First-principles data

Compound; Space group; System; Method; Calculated band gap E_g [eV]
Rb3TlTh2S6; C2/m; -; HSE06; 2.25
Sr2CaRuO6; I4/m; -; r2SCAN; 0.00
monoclinic Al₂PSb; #12; -; HSE06; 0.00
W3Se4STe; Cm; at 2 GPa; LDA; 0.77